| Crystal | Space group | Functional | Energy above hull (E_hull) [meV per atom] | Atomisation energy per atom [eV/atom] | Total density of states (TDOS) at EF [per eV per atom] | γ_band [mJ/(mol K²)] | Mass density [g/cm³] | Heat of formation with spin-orbit effects included [eV/atom] |
|---|---|---|---|---|---|---|---|---|
| tetragonal MgAu2Bi | P4/mmm | r²SCAN | 104 | 2.96 | 0.31 | 2.88 | 12.48 | -0.228 |
| tetragonal CrRh12Ir3 | P4/mmm | r²SCAN | 21 | 5.67 | 1.05 | 39.7 | 14.05 | -0.049 |